formula, space group, system, theory, cell volume per atom [Å³ per atom]
K3InV2O8, "P-3m1, trigonal", -, r2SCAN, 15
K2LiMoCl6, R-3m, -, r2SCAN+U+rVV10, 24
ErCo12B6, R-3m, -, r2SCAN, 10
GdPd2Ga, "Pnma, orthorhombic", -, r2SCAN, 18
La3ZrN4, "Cmmm, orthorhombic", -, r2SCAN, 17
HgGaN3O6, "R3, rhombohedral", -, PBEsol, 15
Cs2Na3H5, C2/m, -, r2SCAN+SOC, 21
cesium hexabromotungstate(V), "R-3m, rhombohedral", +4.5% (0001) biaxial strain, SevenNet-l3i5 (machine-learned potential), 41